Computed values

r2SCAN+rVV10 run on Mg2GaSbTe2 (P3m1) finished: magnetic moment = 0.00 μB per formula unit